CdGa2O2 (Cmc2_1); r2SCAN meta-GGA; volume: 19.7 Å³/atom
ZrO2 with a BeZr overlayer; r2SCAN with HSE06 band edges (remark: a learned potential made the glass; doubtful); hole barrier: 4.22 eV